Computed values

Compound	Space group	Theory	Result
Sc2Ni2Zn	Immm	r²SCAN	σ_abs/V for a small spherical nanoparticle in water at λ = 400–700 nm 16 μm²/μm³; σ_abs/V for a small spherical nanoparticle in water at λ = 700–1350 nm 5.9 μm²/μm³
TaPaTl₂O₆	Fm3̄m, cubic	r²SCAN	V_zz(Tl) 0.00 ×10²¹ V/m²; V_zz(Pa) 0.00 ×10²¹ V/m²; V_zz(Ta) 0.00 ×10²¹ V/m²; V_zz(O) 0.87 ×10²¹ V/m²; quadrupole asymmetry parameter for oxygen 0.00; absolute value of the nuclear quadrupole coupling constant of oxygen 0.537 MHz